Computed values

HfN(111)/GaN(0001) interface by r2SCAN (remark: the cell has a built-in field; an idealized interface; this method failed its lab check on Si and Ge) -> electron barrier 0.44 eV, hole barrier 1.91 eV
Ga on InP(110) by r²SCAN with HSE06 band edges (remark: this method failed a lab check: a barrier's change between two contacts on one III–V crystal; this method failed a lab check: a barrier's change between two nitrides or other such compounds on Si or Ge) -> electron barrier 0.479 eV, hole barrier 0.858 eV; vs lab value: Ga on InP: Schottky barrier for electrons 0.6 eV (single crystal, (110) face, n-type, clean UHV-cleaved surface, I-V)
Al (111) [Fm-3m] on Bi2O3 (10-1) [P2_1/c], coincidence cell 3 by r²SCAN+rVV10 with HSE06 band edges (remark: this method failed a lab check: a barrier's change between two metals on one substrate) -> electron barrier 0.937 eV, hole barrier 2.12 eV
TiAl/GaN (000-1) metal-semiconductor junction by r²SCAN with HSE06 band edges (remark: this method failed its lab check) -> electron barrier 0.36 eV, hole barrier 2.79 eV
LaBi (100) [Fm-3m] on CaWO4 (001) [I4_1/a] by r²SCAN+rVV10 with HSE06 band edges (remark: this method failed a lab check: a barrier's change between two metals on one substrate) -> electron barrier 0.628 eV, hole barrier 4.95 eV
Au3Zn on AlN(0001) by r²SCAN with HSE06 band edges (remark: this method failed its lab check) -> electron barrier 2.28 eV, hole barrier 3.33 eV
Fe (110) deposited on Sr-terminated orthorhombic perovskite-type SrSnO3 (010) by r²SCAN+rVV10 with HSE06 band edges -> electron barrier 0.11 eV
V3Rh/AlP (110) metal-semiconductor junction by r²SCAN with HSE06 band edges (remark: this method failed its lab check) -> electron barrier 0.74 eV, hole barrier 1.52 eV
CaSi on 3C-SiC(001) by r²SCAN with HSE06 band edges (remark: this method failed its lab check) -> electron barrier 0.20 eV, hole barrier 2.02 eV
Ti5Si3/Si (100) metal-semiconductor junction, with Ca segregated at the interface by r²SCAN with HSE06 band edges (remark: this method failed its lab check) -> electron barrier 0.17 eV, hole barrier 0.95 eV
TiRu (100) [Pm-3m] on KCl (100) [Fm-3m] by r²SCAN+rVV10 with HSE06 band edges (remark: this method failed a lab check: a barrier's change between two metals on one substrate) -> electron barrier 1.37 eV, hole barrier 5.22 eV
P-3m1 Sb2Te(0001) on P42/mnm FeGa3(111) by r²SCAN+rVV10 with HSE06 band edges (remark: this method failed a lab check: a barrier's change between two metals on one substrate) -> electron barrier 0.29 eV, hole barrier 0.63 eV
Nb2Se3 (10-1) [P2_1/m] on HfZrO4 (001) [P2_1] [ferroelectric hafnia (100)] by r²SCAN+rVV10 with HSE06 band edges (remark: this method failed a lab check: a barrier's change between two metals on one substrate) -> electron barrier 2.13 eV, hole barrier 3.59 eV
NbC (100)/1L HfS2 contact by r²SCAN+rVV10 with HSE06 band edges (remark: this method failed a lab check: a barrier's change between two contacts, against spectra) -> electron barrier 0.261 eV, hole barrier 1.792 eV
monolayer PtTe2 on Bi(0001) by r²SCAN+rVV10 with HSE06 band edges (remark: this method failed a lab check: a barrier's change between two contacts, against spectra) -> electron barrier 0.445 eV, hole barrier 0.206 eV
I41/amd Sn(110) on P63mc GaN(10-10) by r²SCAN+rVV10 with HSE06 band edges (remark: this method failed a lab check: a barrier's change between two metals on one substrate) -> electron barrier 1.13 eV, hole barrier 2.07 eV